Task: estimate the r2SCAN+U result for MgFe$_2$F$_6$ (Pnnm, no. 58).
Answer: bulk modulus B 33 GPa

Q: What does DFT (PBEsol) give for rock-salt InSe (+1% [001] uniaxial strain)?
A: The lowest ω$_{opt}$(Γ) (< 0 if imaginary) is 86.26 cm^-1.

Task: estimate the r2SCAN with HSE06 band edges result for the V$_\text{S}$ defect in SrGaAlS$_4$ (P4/nbm, no. 125) (Δμ at the growth limit of lowest defect ΔH$_f$) (remark: further charges may be stable).
Answer: formation energy in the +2 charge state with the Fermi level at the valence band maximum -1.34 eV, formation energy in the +1 charge state with the Fermi level at the valence band maximum 0.29 eV and formation energy in the 0 charge state with the Fermi level at the valence band maximum 1.78 eV

Q: What does hybrid DFT (HSE06) give for Cs$_4$ON$_{10}$ (C2, no. 5)?
A: The calculated lowest direct bandgap is 2.11 eV and the calculated band gap with SOC is 2.11 eV.